Rb$_2$SiSeS$_2$ in C2/m / r²SCAN+rVV10 / formation enthalpy: -1.27 eV/atom